Calculated properties

hybrid DFT (HSE06) predicts that tetragonal AlCaNdO4 [P4/nmm] has a unit cell volume of 165.1 Å³ and a number of atoms in the cell of 14.
MACE-MPA-0 (machine-learned potential) gives hexagonal BCo4Lu [P6/mmm] a unit cell volume (12 atoms) of 145.2 Å³.
CHGNet 0.3.0 (machine-learned potential) predicts that monoclinic O8TiV3 [P2/m] has a unit cell volume of 124.9 Å³, a number of formula units Z of 1 and a volume per atom of 10.41 Å³.
DFT-PBEsol predicts that InRu2Al3 [P4/mmm] has a cell volume of 90.55 Å³ and a number of atoms in the cell of 6.
DFT-PBE predicts that monoclinic Ga2GdInO6 [Cm] has a unit cell volume of 259.9 Å³ and a number of atoms in the cell of 20.
DFT (r2SCAN) gives KPaO3 [Pm-3m] a unit-cell volume (Z = 1) of 82.70 Å³.
DFT (r2SCAN) gives Ca2GaSbO6 [P21/c] a conventional cell volume (Z = 2) of 228.8 Å³ and a volume per atom of 11.44 Å³.
HSE06+D3(BJ) predicts that hexagonal Hf3S8W [P-6m2] has a unit cell volume of 238.9 Å³ and a number of formula units Z of 1.